Calculated properties

compound, space group, theory, result
layered perovskite NaLaTiO₄, -, hybrid DFT (HSE06), unit cell volume (14 atoms) 184.2 Å³; volume per atom 13.16 Å³
ZnSnAsSb, "Cc, monoclinic", hybrid DFT (HSE06), conventional cell volume (Z = 4) 455.2 Å³
MgSi₂, "R3̄m, rhombohedral", WC, "cell volume V (hexagonal axes, 9 atoms) 171.8 Å³"
AlBNSb, "R3m, rhombohedral", SevenNet-0 (machine-learned potential), volume of the conventional unit cell (hexagonal axes) 169.3 Å³; number of atoms in the cell 12; volume per atom 14.11 Å³
ordered Ge₀.₂₅Si₀.₇₅, "P3m1, trigonal", GFN1-xTB (tight binding), unit cell volume 90.23 Å³; number of atoms in the cell 4
C₂H₆Mg, "P2₁/c, monoclinic", PET-MAD-S 1.6+D3(BJ) (machine-learned potential), unit-cell volume (36 atoms) 294.3 Å³
AlB2-type YSi₂, -, DFT-LDA, cell volume V (Z = 1) 54.12 Å³
RbBiCuCl6, C2, r2SCAN+rVV10, volume of the conventional unit cell 550.1 Å³; number of formula units Z 2